First-principles data

Task: estimate the r²SCAN+U result for CuCoFeF6 (space group P42nm).
Answer: lattice vibrational entropy at 50 K 15.3 J/(mol K), lattice vibrational entropy at 100 K 59.4 J/(mol K), lattice vibrational entropy at 200 K 152.1 J/(mol K), lattice vibrational entropy at 298 K 224.1 J/(mol K), lattice vibrational entropy at 600 K 369.9 J/(mol K) and lattice vibrational entropy at 1000 K 481.5 J/(mol K)

Q: What does r²SCAN+rVV10 give for CuGaSeTe (space group I2<sub>1</sub>2<sub>1</sub>2<sub>1</sub>)?
A: The lattice vibrational entropy at 50 K is 22.0 J/(mol K), the lattice vibrational entropy at 100 K is 58.8 J/(mol K), the lattice vibrational entropy at 200 K is 115.2 J/(mol K), the lattice vibrational entropy at 298 K is 152.0 J/(mol K), the lattice vibrational entropy at 600 K is 220.4 J/(mol K) and the lattice vibrational entropy at 1000 K is 270.8 J/(mol K).